First-principles data

| crystal | space group | functional | result |
|---|---|---|---|
| Cr-Fe-Al compound Cr4FeAl5 | P4/mmm | PBEsol | cell volume 131.5 Å³; number of atoms in the cell 10 |
| Mn5Ge3 (manganese germanide) | Pbam | r2SCAN | cell volume (16 atoms) 242.6 Å³; volume per atom 15.16 Å³ |
| Si5Ge3Sn2 | Cm | r2SCAN | cell volume 467.6 Å³; number of formula units Z 2 |
| Li5CdSnSb | R3m | r2SCAN+rVV10 | cell volume (hexagonal axes) 441.6 Å³; number of atoms in the cell 24 |
| LaPt5 | P6/mmm | PBEsol | cell volume 109.5 Å³; number of atoms in the cell 6 |
| HfZrN2 (hafnium zirconium nitride) | P4/mmm | PET-OMAD-S (machine-learned potential) | cell volume 46.26 Å³; number of formula units Z 1 |
| monoclinic lithium carbonate | - | PBEsol | cell volume 232.8 Å³; number of atoms in the cell 24 |
| Cs2NaScF6 (cesium sodium scandium fluoride) | P4/mmm | LDA | cell volume (Z = 1) 156.4 Å³ |
| C8H18N2O4 | C2/m | r2SCAN+D3(BJ)-ATM | cell volume 515.0 Å³; number of formula units Z 2 |
| YSc2 | R-3m | optB86b-vdW | cell volume (hexagonal axes, Z = 3) 234.8 Å³ |
| Cu3Au-type NiPt3 | - | MACE-MPA-0 (machine-learned potential) | cell volume (Z = 1) 58.49 Å³ |
| PaO2Br | Cmcm | r2SCAN+rVV10 | cell volume 341.4 Å³; number of formula units Z 4 |
| Cs2O5S2 | P1 | LDA | cell volume (Z = 1) 183.1 Å³; volume per atom 20.35 Å³ |
| CdZn4S5 | R3m | PET-OMAD-S (machine-learned potential) | cell volume (hexagonal axes) 607.7 Å³; number of formula units Z 3 |
| Ni-Cu-Sn-Bi compound Ni2Cu4SnBi7 | Pm | r2SCAN | cell volume 312.5 Å³; number of formula units Z 1 |
| CuAu-ordered AlGaN2 | P-4m2 | PBEsol | cell volume 44.29 Å³; number of formula units Z 1 |
| Eu2W3O12 (europium(III) tungstate) | C2/c | r2SCAN | cell volume 950.6 Å³; number of atoms in the cell 68 |
| ordered In0.625Ga0.125Al0.25P0.75Sb0.25 | Pm | SCAN | cell volume (16 atoms) 408.0 Å³ |
| BrCl3Cs2I2Sn | Fmm2 | PET-OMat-S (machine-learned potential) | cell volume (Z = 4) 1459 Å³ |
| PtC | P21/m | r2SCAN+rVV10 | cell volume (Z = 40) 971.2 Å³; volume per atom 12.14 Å³ |
| Ni-Rh-Pb compound NiRhPb3 | Pnma | r2SCAN | cell volume (20 atoms) 440.0 Å³; volume per atom 22.00 Å³ |
| Sc2Ti2O7 (scandium titanium oxide) | C2/m | r2SCAN+U+rVV10 | cell volume 286.4 Å³; number of atoms in the cell 22 |
| Al4As5Sc2Se | C2 | MACE-MPA-0 (machine-learned potential) | cell volume 467.7 Å³; number of formula units Z 2 |
| TmBi2O4Br | P4/mmm | r2SCAN | cell volume 137.8 Å³; number of formula units Z 1 |
| KSSb | P2_1/m | PBEsol | cell volume 206.4 Å³; number of formula units Z 2 |
| Sr3MgGeP4 | P21/c | r2SCAN | cell volume (Z = 4) 928.1 Å³ |
| Ir-V-Ga compound Ir2VGa | P4/mmm | r2SCAN | cell volume (4 atoms) 55.16 Å³ |
| LiCaP (lithium calcium phosphide) | P-62m | r2SCAN | cell volume 174.8 Å³; number of atoms in the cell 9 |
| AlAs2B | P-6m2 | PBE+D3(BJ) | cell volume (Z = 1) 83.90 Å³ |
| rock-salt lanthanum monosulfide | Fm-3m | HSEsol | cell volume 196.3 Å³; number of formula units Z 4; volume per atom 24.54 Å³ |
| elpasolite K2LiScF6 | Fm-3m | r2SCAN0 | cell volume 527.2 Å³; number of atoms in the cell 40 |
| Si4TaV2W4Zr | Amm2 | r2SCAN | cell volume 356.0 Å³; number of atoms in the cell 24 |